r²SCAN with HSE06 band edges predicts that interstitial Ga in InGa7N8 in Cm (in equilibrium with the phases into which the crystal would decompose) has a defect formation energy at the valence band maximum (q = +3) of 1.50 eV and a defect formation energy at the valence band maximum (q = +2) of 3.60 eV. DFT (r2SCAN) gives AuIn<sub>2</sub>Mg in Cmcm, No. 63 a mean atoms-in-molecules (AIM) basin volume for Mg of 8.1 Å3, a mean atoms-in-molecules (AIM) basin volume for Au of 31.0 Å3 and a mean atoms-in-molecules (AIM) basin volume for In of 24.3 Å3.